First-principles data

r2SCAN gives Y3Rh2Sn7 (Cmmm) a 4d orbital population per Y atom (occupied states) of 2.1, an occupied Y 4d band center relative to the Fermi level of -2.37 eV, a 4d orbital population per Rh atom (occupied states) of 8.5, an occupied Rh 4d band center relative to the Fermi level of -2.87 eV, a 5s orbital population per Sn atom (occupied states) of 1.4 and an occupied Sn 5s band center relative to the Fermi level of -7.71 eV.